Computed values

Q: What does DFT (r2SCAN) give for IrV2 in I4/mmm, tetragonal?
A: The unit cell volume (6 atoms) is 80.43 Å³ and the volume per atom is 13.40 Å³.

Q: What does MS0 give for Ir2CuPt in Fm-3m?
A: The unit cell volume is 217.9 Å³, the number of formula units Z is 4 and the volume per atom is 13.62 Å³.

Task: estimate the PET-OMat-S (machine-learned potential) result for PdIn2Cu3Sn2 in Pm.
Answer: unit cell volume (Z = 1) 153.7 Å³

Q: What does HSEsol give for Lu5Si3 in P63/mcm, hexagonal?
A: The unit cell volume (Z = 2) is 352.6 Å³.

Q: What does GFN1-xTB (tight binding) give for Ti4C3 in R3m, rhombohedral?
A: The unit cell volume (hexagonal axes) is 232.6 Å³ and the number of atoms in the cell is 21.

Q: What does DFT-PBEsol give for LaCaBa10 in I4/mmm, tetragonal?
A: The unit cell volume is 1287 Å³, the number of atoms in the cell is 24 and the volume per atom is 53.64 Å³.

Q: What does r2SCAN+rVV10 give for MoTeSe in P3m1, trigonal?
A: The unit cell volume is 276.1 Å³, the number of atoms in the cell is 12 and the volume per atom is 23.01 Å³.

Q: What does DFT-PBEsol give for PbZnSSe in P63mc?
A: The unit cell volume is 220.5 Å³ and the number of atoms in the cell is 8.

Q: What does DFT (r2SCAN) give for PdBa2H5 in I4mm, tetragonal?
A: The unit cell volume is 263.0 Å³, the number of formula units Z is 2 and the volume per atom is 16.44 Å³.

Task: estimate the SCAN+rVV10 result for PbZnCd2SSe3 in Pm.
Answer: unit cell volume 217.1 Å³ and number of atoms in the cell 8

Q: What does DFT (r2SCAN) give for AlCaF6 in Fm-3m, cubic?
A: The unit cell volume is 525.9 Å³ and the number of formula units Z is 4.

Task: estimate the DFT (LDA) result for In4PAs3 in Amm2, orthorhombic.
Answer: unit cell volume 424.6 Å³, number of formula units Z 2 and volume per atom 26.54 Å³